Computed values

Within r2SCAN, HgPb2H6 (I4/mmm) is found to have a unit-cell volume of 226.1 Å³ and a number of formula units Z of 2.
Within PBEsol, Ta (Im-3m) is found to have a unit-cell volume of 35.35 Å³ and a number of atoms in the cell of 2.
AgYSb2 (P4/nmm) was studied in r2SCAN, where its unit-cell volume equals 197.2 Å³ and its number of atoms in the cell equals 8.
Ta3CSe3 (R-3) was studied in r²SCAN+rVV10, where its unit-cell volume (hexagonal axes, Z = 6) equals 773.2 Å³ and its volume per atom equals 18.41 Å³.
In2SSe2 (Cm) was studied in HSE12s, where its unit-cell volume (10 atoms) equals 292.8 Å³ and its volume per atom equals 29.28 Å³.
BaSrF4 (P4/mmm) was studied in r2SCAN, where its unit-cell volume equals 108.6 Å³ and its number of formula units Z equals 1.
LaYTa2O8 (I-4) was studied in MACE-MPA-0 (machine-learned potential), where its unit-cell volume equals 326.9 Å³, its number of atoms in the cell equals 24 and its volume per atom equals 13.62 Å³.
WVNb (P-3m1) was studied in LDA, where its unit-cell volume (Z = 2) equals 90.48 Å³ and its volume per atom equals 15.08 Å³.
Within r²SCAN+SOC, Al2IrRu2Ti (Cmmm) is found to have a unit-cell volume (Z = 2) of 164.5 Å³.
Pt5RuGeSi5 (Pm) was studied in PET-OMat-S (machine-learned potential), where its unit-cell volume equals 178.3 Å³ and its number of formula units Z equals 1.
HfSi2N4 (P-3m1) was studied in r2SCAN, where its unit-cell volume (7 atoms) equals 78.12 Å³.
GaAl2In2BAs6 (Cm) was studied in r2SCAN, where its unit-cell volume (24 atoms) equals 548.3 Å³ and its volume per atom equals 22.85 Å³.
PbPd8O40Se15 (P1) was studied in HSE06+D3, where its unit-cell volume equals 935.7 Å³ and its number of atoms in the cell equals 64.
Ti3Ta3N4 (P4mm) was studied in r²SCAN+SOC, where its unit-cell volume equals 117.5 Å³ and its number of atoms in the cell equals 10.
BiSc2S (C2/m) was studied in AM05, where its unit-cell volume (8 atoms) equals 170.3 Å³ and its volume per atom equals 21.28 Å³.
Nb3MoCN2 (Imm2) was studied in r2SCAN, where its unit-cell volume equals 165.6 Å³ and its number of formula units Z equals 2.